* kieserite-type MgSeO4·H2O, holes: r²SCAN + spin-orbit coupling Seebeck coefficient at 300 K (doping 1e+18 per cm³) 661 μV/K, Seebeck coefficient at 300 K (doping 1e+19 per cm³) 463 μV/K, Seebeck coefficient at 300 K (doping 1e+20 per cm³) 271 μV/K, Seebeck coefficient at 300 K (doping 1e+21 per cm³) 119 μV/K
* La3O7Sb (Cmcm, orthorhombic), holes: r²SCAN + spin-orbit coupling Seebeck coefficient at 300 K (doping 1e+18 per cm³) 633 μV/K, Seebeck coefficient at 300 K (doping 1e+19 per cm³) 435 μV/K, Seebeck coefficient at 300 K (doping 1e+20 per cm³) 241 μV/K, Seebeck coefficient at 300 K (doping 1e+21 per cm³) 77 μV/K